First-principles data

Q: What does rev-vdW-DF2 give for α-manganese sulfide [Fm-3m] (remark: in its own antiferromagnetic order)?
A: The magnetic moment is 0.00 μB/formula unit.

Task: estimate the HSE06 result for Fe4C3O [R-3m] (remark: doubtful: the cell isn't fully relaxed; another spin order may be lower).
Answer: magnetic moment 13.48 μB/formula unit

Q: What does r2SCAN+D4 give for BiAsTeSe2 [P3m1]?
A: The magnetic moment is 0.00 μB/formula unit.

Task: estimate the r2SCAN result for NaHf2CO2 [P-3m1].
Answer: magnetic moment 0.00 μB/formula unit

Task: estimate the r2SCAN result for Li2BeH4 (lithium tetrahydroberyllate) [P2_1/c].
Answer: magnetic moment 0.00 μB/formula unit

Q: What does r2SCAN+rVV10 give for IrNaS2 [Fd-3m]?
A: The magnetic moment is 0.00 μB/formula unit.

Q: What does r2SCAN give for Cu2BaO4 [C2/m]?
A: The magnetic moment is 0.00 μB/formula unit.

Task: estimate the r2SCAN result for Rh7Mg4As6 [Im-3m].
Answer: magnetic moment 0.00 μB/formula unit